DFT results

Calculations on an isolated Ge impurity in Ta24W7Ge (Fm-3m) with r²SCAN (remark: with the Ge on Ta) yield a solution energy E_sol of the solute of -0.42 eV, a dopant solution energy at the solubility limit of 0.86 eV and a ΔV per solute atom of -2.8 Å^3.